Computed values

According to HISS, W2MoAl7Co [Cm] has a cell volume of 313.6 Å³ and a number of atoms in the cell of 22.

According to PBEsol, Ru2CuNi [Pmmm] has a unit cell volume of 48.93 Å³ and a number of atoms in the cell of 4.

According to PBEsol, RuCoNi2 [R-3m] has a unit-cell volume (hexagonal axes, 12 atoms) of 135.8 Å³ and a volume per atom of 11.32 Å³.

According to r²SCAN, Ca3NpO6 [R-3] has a volume of the conventional unit cell (hexagonal axes, 60 atoms) of 903.6 Å³.

According to PET-OMat-S+D3(BJ) (machine-learned potential), wurtzite indium mononitride has a volume of the conventional unit cell (4 atoms) of 63.00 Å³ and a volume per atom of 15.75 Å³.

At the PET-OMAD-S+D3(BJ) (machine-learned potential) level, orthorhombic bismuth metasilicate [Cmc2_1] shows a unit cell volume (32 atoms) of 429.9 Å³ and a volume per atom of 13.44 Å³.

According to r²SCAN, La2ScSi2 [P4/mbm] has a unit-cell volume of 255.5 Å³, a number of atoms in the cell of 10 and a volume per atom of 25.55 Å³.

According to r²SCAN+D3(BJ), ScNbGa [P4/nmm] has a unit-cell volume of 114.0 Å³, a number of atoms in the cell of 6 and a volume per atom of 19.01 Å³.